First-principles data

With PBEsol, we obtain for Co2HfSi2 in I4/mmm (+1.5% biaxial strain in the (100) plane) a lowest optical phonon at the zone centre (negative if imaginary) of 138.0 cm⁻¹.

Calculations on monoclinic CuPdTi₂ in Pm, monoclinic with MACE-MPA-0 (machine-learned potential) yield a lowest optical phonon at the zone centre (negative if imaginary) of 81.64 cm⁻¹.

Calculations on monoclinic CoPtSe₄ in P2/m, monoclinic (+1.5% uniaxial strain parallel to [010]) with rVV10 yield a lowest optical phonon at the zone centre (negative if imaginary) of 105.2 cm⁻¹.

With PBEsol, we obtain for monoclinic Au₂Ge₂BiSb in Pm, monoclinic a lowest optical phonon at the zone centre (negative if imaginary) of 38.77 cm⁻¹.